Simulation summary

1. copper dialuminide (Pnma, #62): r2SCAN Drude plasma frequency 7.76 eV, vF,rms 11.2 ×10⁵ m/s, product of resistivity and mean free path 9.61 ×10⁻¹⁶ Ω m², lowest plasma frequency ωp 5.84 eV, maximum plasma frequency 8.73 eV, electrical resistivity times electron mean free path (ρ·λ) for transport along the best axis 7.67 ×10⁻¹⁶ Ω m²
2. lanthanum chromium nitride La2CrN3 (Immm, #71): r2SCAN La 5d partial density of states at the Fermi level per eV per La atom 0.11, La 4f partial density of states at the Fermi level per eV per La atom 0.028, Cr 3d partial density of states at the Fermi level per eV per Cr atom 0.45, N 2p partial density of states at the Fermi level per eV per N atom 0.16
3. TbNiSb(110) (F-43m) covered by CuInS2(110) (I-42d): r2SCAN+rVV10 with HSE06 band edges (remark: 4f levels left out) hole barrier from the film into the substrate -0.745 eV, electron barrier from the substrate into the film -0.00444 eV
4. magnesium lead zinc telluride Mg2PbZnTe4 (Cm, #8): evGW@r2SCAN calculated minimum direct band gap 2.405 eV
5. hafnium nickel germanide HfNi6Ge6 (P6/mmm, #191): PBEsol+DMFT max. long-lived d moment (PM state) 0.061 μB, maximum short-time (τ = 0) d-shell moment 0.986 μB, quasiparticle mass renormalisation 1.203
6. Zr3AsP2 (P6_3/mmc, #194): r2SCAN reflectivity (450 nm) 36 %, reflectivity (550 nm) 47 %, reflectivity (633 nm) 56 %, reflectivity (650 nm) 58 %
7. Hg2GeSe4 (I-42m, #121): DD-RSH-CAM with spin-orbit coupling calculated Eg 1.54 eV [lab value: Hg2GeSe4 (low-temperature tetragonal, I-4): band gap = 1.17 eV]
8. aluminum antimonate(110) surface (I4_1md, #109), terminated by 2 O, with AlSb beneath: r2SCAN mean in-plane tensile surface stress 2.0 N/m
9. phosphorus tribromide (Pnma, #62): r2SCAN+rVV10 shifted to the HSE06 gap direct absorption onset at α = 1 μm⁻¹ 4.20 eV, calculated absorption onset relative to the band gap 0.19 eV, direct absorption onset at α = 10 μm⁻¹ 4.43 eV, direct absorption coefficient at 589 nm 0.00 per μm, ideal PCE at 0.5 μm absorber thickness (direct transitions only) 0.0 %
10. Ba2TmCu3O7 (Pmmm): r2SCAN elastic constant C11 247 GPa, elastic constant C12 131 GPa, elastic constant C13 68.3 GPa, elastic constant C22 278 GPa, elastic constant C23 65.2 GPa, elastic constant C33 158 GPa
11. lanthanum cobalt iridium germanide La2CoIr3Ge4 (P-4m2, #115): r2SCAN DOS(EF) (with SOC) 0.51 per eV per atom
12. intermetallic Sr2Pd (Pnma, #62): r2SCAN CIE 1976 lightness 76, a* (CIELAB colour) 3, yellowness (b*) 13, chroma (C*ab) 13
13. cubic spinel cadmium chromite: r2SCAN+D3 formation energy per atom -2.15 eV atom⁻¹
14. rubidium thulium telluride RbTmTe4 (P4/nbm, #125): r2SCAN+rVV10 shifted to the HSE06 gap ordinary index no at 589 nm (E ⊥ c) 4.91, refractive index n in the crystallographic c direction at λ = 589 nm 2.57
15. HfPo2Te3 (Cmcm, #63): r2SCAN with spin-orbit coupling r2SCAN+SOC band gap 0.00 eV
16. intermetallic Sr2Pt (Fm-3m, #225): r2SCAN ⟨V_Bader⟩(Sr) 23.5 Å3, ⟨V_Bader⟩(Pt) 52.3 Å3
17. calcium zinc hydride CaZnH4 (Cmcm, #63): r2SCAN shifted to the HSE06 gap direct absorption onset at α = 1 μm⁻¹ 4.55 eV, calculated absorption onset relative to the band gap 0.44 eV, direct absorption onset at α = 10 μm⁻¹ 5.05 eV, direct absorption coefficient at 589 nm 0.00 per μm, ideal PCE at 0.5 μm absorber thickness (direct transitions only) 0.0 %
18. C12H12F4O8Zn (P-1): HSE06 high-frequency dielectric constant ε∞ 2.42, refraction index 1.56, birefringence Δn 0.191, R (below Eg) 0.047, optical polarizability 27.1 Å³ per formula unit
19. MgTi2O10P2 (P2_1/c, #14): r2SCAN peak center of the strongest Raman line 698 cm-1, area percentage of the strongest Raman peak 47, scattering efficiency of the strongest Raman line 970 ×10⁻⁹ per cm per sr, combined scattering efficiency of all Raman-active modes 2100 ×10⁻⁹ per cm per sr, average ion-clamped dielectric constant 3.59
20. rhodium diantimonide (P2_1/c, #14): r2SCAN elastic constant C46 -24.4 GPa
21. HgCu2GeTe3S (Cm, #8), electron carriers: HSE06+SOC (S²σ/τ)_max at T = 300 K subject to abs(S) ≥ 100 μV/K 1.8 ×10¹⁰ W/(m K² s), (S²σ/τ)_max at T = 600 K subject to abs(S) ≥ 100 μV/K 7.2 ×10¹⁰ W/(m K² s), (S²σ/τ)_max at T = 900 K subject to abs(S) ≥ 100 μV/K 17 ×10¹⁰ W/(m K² s)
22. titanium orthosilicate (F-43m, #216): LDA electron band mass 3.46 m_0
23. intermetallic ScRu3Sn2 (P-3m1, #164): r2SCAN interband part of Im ε(ω) at a photon energy of 0.5 eV 41, interband part of Im ε(ω) at a photon energy of 0.75 eV 22, interband part of Im ε(ω) at a photon energy of 1 eV 16, interband part of Im ε(ω) at a photon energy of 1.25 eV 15, interband part of Im ε(ω) at a photon energy of 1.5 eV 16, interband part of Im ε(ω) at a photon energy of 2 eV 18
24. MnPO4·H2O (C2/c, #15): HSE06 calculated Eg^dir 3.84 eV
25. C26H38N6S2 (P-1, #2): r2SCAN+rVV10 modulus of rigidity 5.4 GPa, tensile modulus 14.2 GPa, lateral contraction ratio ν 0.31, ρ_calc 1.33 g/cc, bulk modulus 11.6 GPa, universal anisotropic index 2.4
26. Sr2P2S6 (P2_1/c, #14), strontium vacancy defect, in the growth that favours it most: r2SCAN with HSE06 band edges (remark: further charges may be stable) energy of formation for net charge +1 with the electron chemical potential at the VBM 2.03 eV, energy of formation for net charge 0 with the electron chemical potential at the VBM 3.38 eV, energy of formation for net charge -2 with the electron chemical potential at the VBM 4.28 eV
27. ScNa2SbS4 (Imma, #74): r2SCAN electric field gradient (EFG) Vzz at scandium nuclei -0.84 ×10²¹ V/m², (Vxx − Vyy)/Vzz at the Sc site 0.56, absolute value of eQV_zz/h at the scandium nucleus 4.49 MHz, maximum scandium nuclear quadrupole resonance (NQR) frequency 0.931 MHz, electric field gradient (EFG) Vzz at antimony nuclei -2.13 ×10²¹ V/m², (Vxx − Vyy)/Vzz at the Sb site 0.21
28. barium hafnium oxide Ba4Hf3O10 (I4/mmm, #139): r2SCAN density of states effective mass for electrons 1.4 m_0, CB effective density of states at 300 K 4e+19 per cm³, energy of the next conduction band above the lowest one 0.00 eV, hole effective mass mh* 3.8 m_0, hole density-of-states effective mass 7.7 m_0, effective valence band density of states (300 K) 5.4e+20 per cm³
29. intermetallic Co4Cu5 (I4/mmm, #139): PBEsol+DMFT max. long-lived d moment (PM state) 1.106 μB, maximum short-time (τ = 0) d-shell moment 1.666 μB, quasiparticle mass renormalisation 3.105
30. α-Al2O3 (R-3c), Ge on Al's site next to La on Al's site: HSE06 (remark: some electrons of Ge_Al–La_Al(-3) may be the host's own; some electrons of Ge_Al(-3) may be the host's own) pair binding energy (energy released on pairing) for (Ge_Al–La_Al)^-3 formed from Ge_Al^-3 + La_Al^0 0.94 eV
31. potassium triniobate (Cmcm, #63): HSE06 formation energy per atom -2.72 eV atom⁻¹
32. Sc8C2N3(110) surface (C2/m, #12), 11.0 Å film: r2SCAN average nearest-neighbor distance 2.181 angstrom, height difference between the highest and lowest nuclei in the film 9.866 angstrom, shortest interatomic distance d_min 2.099 angstrom